full matrix elements in PBEsol, on HSE06's bands gives TlYS2 (space group R-3m) (carriers: electrons) an electron mobility μ$_e$ (full matrix elements) of 13 cm2/V·s. full matrix elements in PBEsol, on HSE06's bands gives ordered Cd$_{0.5}$Zn$_{0.5}$SiP$_2$ (space group No. 82) an electron mobility μ$_e$ (full matrix elements) of 480 cm2/V·s.